Calculated properties

- Sr₃NiO₅ in C2/m, monoclinic: r2SCAN+U (remark: the magnetic order is undecided) maximum on-site magnetic moment 0.63 Bohr magnetons, magnetisation μ_0M 0.04 T, abs(P(E_F)) 74 %, energy gain of the FM state over the most stable alternative spin configuration 0.0 meV per magnetic atom
- TaN-terminated Ta₂N (112̄1) with a Zn (0001) overlayer: r2SCAN+rVV10 work of separation 2.58 J m-2, Young's contact angle 0 deg, interlayer distance at the interface 2.18 Å
- Cs₂AsOF₅ in I4mm, tetragonal: r2SCAN+D3(BJ)-ATM softest optical mode frequency at q = 0 (negative if unstable) 62.56 cm⁻¹, relative permittivity ε_r (electronic contribution, averaged over directions) 2.123, directionally averaged long-wavelength refractive index 1.457, optical birefringence (extraordinary minus ordinary) 0.006
- HfZrCTe in P6₃mc, hexagonal, neutral Hf-on-Zr antisite defect, 32-atom supercell: r2SCAN avg. 1NN radial relaxation around the defect (+ outward, − inward) -0.031 Å, maximum host-atom displacement 0.031 Å
- SrMgAgZn₂ in Imm2, orthorhombic: r2SCAN (remark: metallic, and in good metals electrons carry most of the heat) Pugh ratio (K/G) 2.67, longitudinal sound velocity 3.73 km/s, transverse acoustic velocity 1.86 km/s, average elastic wave velocity v_m 2.09 km/s, T_D 221 K, minimal lattice thermal conductivity (k_min) 0.52 W/m·K
- Fm3̄m YN (100)/P4̄m2 Ga₂AsP (001) [zincblende (100)]: r2SCAN+rVV10 work of separation 1.21 J m-2, shortest interfacial contact distance 1.96 Å, interface dipole potential -1.90 eV
- Ba₂MgP₂ in Ibam, orthorhombic: r2SCAN + SOC spin-orbit-induced spin splitting in the valence band 0.00 meV, spin-splitting coefficient α_VB 0.00 eV Å, conduction band spin-splitting energy 0.00 meV, conduction-band spin-splitting coefficient α 0.00 eV Å
- SrMgIrZn₂ in P4/mmm, tetragonal: r2SCAN average volume of strontium atoms by Bader partitioning 22.0 Å3, average volume of magnesium atoms by Bader partitioning 10.0 Å3, average volume of iridium atoms by Bader partitioning 38.6 Å3, average volume of zinc atoms by Bader partitioning 22.6 Å3
- InGe₂Te₃ in Immm, orthorhombic, (001) biaxial strain, ε = +1.5%: r2SCAN volume 28.4 Å³/atom
- Sc₁₃Os₃Br₁₆ in Pnnm, orthorhombic, Mössbauer signal from 189Os nuclei: r2SCAN+rVV10 average isomer shift relative to a ¹⁸⁹Ir source -1.84 mm/s
- Ca2PbCl6 in C2/m: HSE06+BSE binding energy of the lowest Q = 0 exciton 0.717 eV, lowest optically allowed excitonic transition energy 4.153 eV, refractive index at 589 nm including excitonic effects 2.072
- Rb₂V₃O₈ in P4bm, tetragonal, absolute temperature 300 K: r2SCAN+U median speed of the phonons responsible for heat conduction along the hardest heat-flow direction 1.7 km/s, median heat-carrier lifetime in the least thermally conductive direction 2.9 ps
- Rb₄GeSiS₆ in Cm, monoclinic: HSE06 calculated bandgap energy 3.53 eV
- CH₄LiN₃ in P2₁/c, monoclinic: r2SCAN + SOC spin-orbit-induced spin splitting in the valence band 0.00 meV, spin-splitting coefficient α_VB 0.00 eV Å, conduction band spin-splitting energy 0.00 meV, conduction-band spin-splitting coefficient α 0.00 eV Å
- SrAl₂C₂ in P3̄m1, trigonal, (0001) plane strained biaxially by +1%, remaining dimensions unchanged: r2SCAN average nearest-neighbor distance 2.256 Å, minimum first-shell distance around C 2.106 Å, longest C–X distance (X = first-shell neighbor) 2.133 Å
- BaMgH₄ in Cmcm, orthorhombic, CB electrons: r2SCAN + SOC thermoelectric power (TEP) at 900 K with doping of 1e+18 per cubic centimetre -704 μV K⁻¹, thermoelectric power (TEP) at 900 K with doping of 1e+19 per cubic centimetre -506 μV K⁻¹, thermoelectric power (TEP) at 900 K with doping of 1e+20 per cubic centimetre -313 μV K⁻¹, thermoelectric power (TEP) at 900 K with doping of 1e+21 per cubic centimetre -145 μV K⁻¹
- Sc4SbTe3 in I4/mmm: r2SCAN+rVV10, harmonic lowest cell-doubling phonon frequency (r2SCAN, negative if imaginary) 37 cm⁻¹, max. phonon frequency at q = 0 (r2SCAN, without NAC) 221 cm⁻¹, r2SCAN-calculated lowest optical vibrational frequency at Γ (minus sign for imaginary modes) 44 cm⁻¹, first moment of the normalized r2SCAN phonon density of states 136 cm⁻¹, E_ZPE (r2SCAN) 25.2 meV per atom, edge wavenumber ratio ν_high/ν_low for the first gap in the r2SCAN lattice vibration spectrum (1 in the absence of a gap) 1
- Y2CBr2 in R-3m, +1.2% shear strain between [11-20] and [0001]: HSE06+D3 softest optical mode frequency at q = 0 (negative if unstable) 77.63 cm⁻¹
- Ag₂TeS in Cmc2₁, orthorhombic: PBEsol bulk modulus B_0 57 GPa
- SbPS₄ in P1̄, triclinic: HSE06 calculated smallest direct gap 2.75 eV, calculated band-gap energy (incl. SOC) 2.69 eV, calculated lowest direct bandgap including spin-orbit interaction 2.69 eV
- Ba₂Ni₂Al in C2/c, monoclinic: r2SCAN bulk resistivity times mean free path along the axis where the product is largest 53.6 ×10⁻¹⁶ Ω m²
- Cs2Sn2O3 in I213: HSE06 with spin-orbit coupling calculated bandgap energy 2.12 eV
- HgInSBr in P3m1, trigonal: r2SCAN+rVV10 electron density-of-states effective mass 0.20 m0, effective density of states for electrons at T = 300 K 2.3e+18 per cm³, E_CB2 − E_CB1 2.48 eV, effective mass of a hole (m*_h) 0.62 m0, density of states effective mass of holes 2.2 m0, effective density of states for holes at T = 300 K 8.2e+19 per cm³
- RuOF in P4₂/m, tetragonal: r2SCAN and HSE06 static dielectric constant ε_0 9.6
- Sr(HSeO₃)₂ in P1̄, triclinic, CB electrons: r2SCAN + SOC (remark: The electrons are so heavy that they may hop rather than move in bands, which the calculation assumes) (PF/τ)_max (300 K) 10 ×10¹⁰ W/(m K² s), (PF/τ)_max (600 K) 14 ×10¹⁰ W/(m K² s), (PF/τ)_max (900 K) 16 ×10¹⁰ W/(m K² s)
- Fddd TiGe₂ (111) on top of R3̄m Tl₂O (0001): r2SCAN+rVV10 with HSE06 band edges (remark: this method failed a lab check: a barrier's change between two metals on one substrate) n-SBH 0.01 eV, p-SBH 0.95 eV
- Rb4OsO4 in C2/m: MACE-MPA-0+D3(BJ) (machine-learned potential) enthalpy of formation -1.42 eV/atom
- YCu₂Ge₂(101) surface in I4/mmm, tetragonal, outermost layer half a plane of Y, subsurface Cu: r2SCAN surface relaxation Δz of the outer Y atoms (relative to the slab center, outward positive) -0.38 Å
- Cs₂PdH₂ in Pnnm, orthorhombic: r2SCAN+rVV10 average volume of cesium atoms by Bader partitioning 40.6 Å3, average volume of palladium atoms by Bader partitioning 36.8 Å3, average volume of hydrogen atoms by Bader partitioning 12.1 Å3
- Rb₃U₂TiTe₆ in C2/m, monoclinic: r2SCAN+rVV10 NN Ti–Te separation 2.97 Å, NN U–Te separation 3.12 Å, NN Rb–Te separation 3.57 Å
- ScAlNb2Te6 in P1: r2SCAN+rVV10 D_calc 5.99 g/cc, formation energy with respect to competing phases 73 meV per atom, atomization energy per atom 4.37 eV/atom, density of states at the Fermi level 0.30 per eV per atom
- NdSbTe in P4/nmm, tetragonal: r2SCAN+rVV10 λ at the reflectance dip 570 nm, reflectivity at the dip 28 %